Simulation summary

CoRuNiAl (P4/mmm), m/n superlattice, m = 2, n = 2; TM (remark: doubtful: it includes the strain energy of another functional's geometry); formation energy -0.20 eV per atom
Tl<sub>3</sub>La<sub>2</sub>ScSe<sub>6</sub> (C2/m); r2SCAN+rVV10; quadrupole coupling size (Sc) 3.95 MHz; highest NQR line (Sc) 0.841 MHz
HfTi<sub>2</sub>Sn (P4/mmm); r2SCAN; permittivity at 633 nm (ε1) -1.4; permittivity at 633 nm (ε2) 20
Sc<sub>7</sub>Ni<sub>2</sub>Te<sub>2</sub> (Imm2); SevenNet-l3i5 (machine-learned potential); lowest optical phonon at the zone centre (negative if imaginary) 53.20 cm⁻¹
ScZrInGa (P4mm); OFR2 (remark: doubtful); mean Fermi velocity 2.559 10⁵ m/s
CsLiBaP<sub>2</sub>O<sub>7</sub> (P2<sub>1</sub>/c); r2SCAN; energy above hull 0.0 meV/atom; cohesive energy 5.32 eV/atom; density 3.76 g/cm³
RhPdGe<sub>2</sub> (P2<sub>1</sub>/m); r2SCAN; absorption of a small sphere in water (400 to 700 nm) 12 μm²/μm³; absorption of a small sphere in water (700 to 1350 nm) 4.5 μm²/μm³
SrNb<sub>2</sub>O<sub>6</sub> (strontium metaniobate) (C2/m), negative charge carriers (e⁻); HSE06+SOC; Seebeck coefficient at 900 K (doping 1e+18 per cm³) -720 μV/K; Seebeck coefficient at 900 K (doping 1e+19 per cm³) -522 μV/K; Seebeck coefficient at 900 K (doping 1e+20 per cm³) -326 μV/K; Seebeck coefficient at 900 K (doping 1e+21 per cm³) -153 μV/K
MgZnSn<sub>2</sub>As<sub>4</sub> (I-4), hole transport; r2SCAN+SOC (remark: The undoped crystal's own electrons and holes change the coefficient by 10 μV/K or more up to 10¹⁹ per cm³ at 900 K, and the second set's often at heavier doping and lower temperature too. Those values hang on the gap, and on giving electrons and holes the same relaxation time. r2SCAN usually makes a gap too narrow. HSE06 gives these bands a gap of 0.93 eV); Seebeck coefficient at 300 K (doping 1e+18 per cm³) 456 μV/K; Seebeck coefficient at 300 K (doping 1e+19 per cm³) 266 μV/K; Seebeck coefficient at 300 K (doping 1e+20 per cm³) 113 μV/K; Seebeck coefficient at 300 K (doping 1e+21 per cm³) 44 μV/K
T2-MgAl<sub>2</sub>C<sub>2</sub>; r2SCAN+rVV10; bulk modulus 145 GPa
GeP<sub>2</sub>Se<sub>6</sub> (R3); r2SCAN+rVV10 and r2SCAN; elastic constant (C15) 2.1 GPa
GeSiO<sub>4</sub> (I-4); r2SCAN; density 2.98 g/cm³; energy above competing phases 50 meV/atom; cohesive energy 5.69 eV/atom
ZrNi<sub>4</sub>In(111) (F-43m), outermost layer half a plane of In, subsurface 3 Ni; r2SCAN; work function 4.28 eV
hexagonal lutetia; r2SCAN; formation energy -3.79 eV per atom [experimental value: Lu2O3 (cubic, Ia-3): formation enthalpy = -1878.2 kJ/mol, or -3.8932 eV/atom (298 K)]
Mg<sub>4</sub>In<sub>5</sub>Ga (P-1); r2SCAN; elastic constant (C24) 0.3 GPa; elastic constant (C25) -1.5 GPa; elastic constant (C26) -0.3 GPa; elastic constant (C34) 0.1 GPa; elastic constant (C35) 3.7 GPa; elastic constant (C36) -0.9 GPa
NaSrGeNbO<sub>6</sub> (R3); HSE06; theoretical band gap 4.66 eV